Calculated properties

Calculations on ordered Ta0.25Nb0.75As in C2, No. 5 with hybrid DFT (HSE06) yield a volume of the conventional unit cell (16 atoms) of 275.6 Å³ and a volume per atom of 17.23 Å³.
With TPSS, we obtain for zincblende InSb in F-43m, No. 216 a volume of the conventional unit cell of 287.0 Å³ and a number of atoms in the cell of 8.
Calculations on C2Ge2Pb3Sn in P3m1, No. 156 with DFT-PBE yield a cell volume (8 atoms) of 201.8 Å³.
With DFT-PBEsol, we obtain for ZrPdAuTl in F-43m a unit cell volume (Z = 4) of 296.8 Å³.